compound; symmetry; method; result
Na2YScTe4; P2/m; mBEEF; "unit cell volume 243.7 Å³; number of atoms in the cell 8"
monoclinic MnTh2Se5; C2/c; r2SCAN+rVV10; "unit cell volume 794.2 Å³; number of formula units Z 4; volume per atom 24.82 Å³"
monoclinic Sr2SiO4; -; DFT-r2SCAN; "unit cell volume 391.4 Å³; number of formula units Z 4; volume per atom 13.98 Å³"
rhombohedral Ba3SiN3; R-3; DFT-PBEsol; unit cell volume (hexagonal axes, 42 atoms) 910.4 Å³
orthorhombic ScRhPtAu; Pmmm; DFT-r2SCAN; "unit cell volume 63.86 Å³; number of atoms in the cell 4"
tetragonal BeAg2SnSe4; I-4; PET-OMat-S (machine-learned potential); "unit cell volume 402.4 Å³; number of atoms in the cell 16; volume per atom 25.15 Å³"
orthorhombic ordered In0.875Al0.125Sb; Amm2; PET-MAD-S 1.6 (machine-learned potential); "unit cell volume 1096 Å³; number of atoms in the cell 32; volume per atom 34.25 Å³"
monoclinic Ge2Sb2Te5; Cm; DFT-PBEsol; unit cell volume (18 atoms) 542.0 Å³
orthorhombic In2GaAlSb4; Pmm2; PET-OMAD-S (machine-learned potential); "unit cell volume 252.9 Å³; number of formula units Z 1"
monoclinic Rh2GeSb; P21/m; DFT-r2SCAN; "unit cell volume 135.7 Å³; number of formula units Z 2"
orthorhombic CaLaSb4; Cmmm; r2SCAN+rVV10; unit cell volume (12 atoms) 392.5 Å³
Au3Ag; P-6m2; DFT-r2SCAN; "unit cell volume 69.85 Å³; number of atoms in the cell 4"
trigonal ordered NaMo3Se1.5S1.5; P-3; r2SCAN+rVV10; unit cell volume (28 atoms) 554.1 Å³
trigonal HfTa2S5Se; P3m1; optPBE-vdW; unit cell volume (Z = 1) 195.1 Å³
cubic ScVCrGa; F-43m; DFT-r2SCAN; "unit cell volume 264.5 Å³; number of formula units Z 4"
cubic PbHfO3; Pm-3m; DFT-PBEsol; "unit cell volume (5 atoms) 70.17 Å³; volume per atom 14.03 Å³"